At the HSE06 hybrid DFT level, MgTiPt2Sb2 (I-42d) shows a calculated least direct gap of 1.05 eV, a calculated band gap with spin-orbit coupling of 0.99 eV and a calculated least direct gap with spin-orbit coupling of 0.99 eV.
According to r2SCAN+rVV10, AgHgCl (Pmn21) has a mean Bader charge (Ag) of 0.47 e, a mean Bader charge (Hg) of 0.12 e and a mean Bader charge (Cl) of -0.59 e.
According to WC, Ti2Co3Ni2Al3 (P4mm) has a calculated band gap of 0.0 eV.
At the r2SCAN+U level, CrZrSbO6 (P42nm) shows a Neel temperature of 1.7 K, a mean field temperature of 4.1 K, a Curie Weiss temperature of -11 K, a magnon bandwidth of 1.1 meV and a fastest magnon speed of 0.51 km/s.